Compound	Symmetry	Theory	Theoretical least direct gap [eV]
GdOHSe	P21/m, monoclinic	r²SCAN+rVV10	2.73